Q: What does DFT (r2SCAN) give for cubic Y12MgCo6 (space group Im-3)?
A: The highest nuclear quadrupole resonance frequency of cobalt is 8.75 MHz.

Task: estimate the DFT (r2SCAN) result for Sr2GaVO6 (space group Fm-3m).
Answer: highest nuclear quadrupole resonance frequency of oxygen 1.09 MHz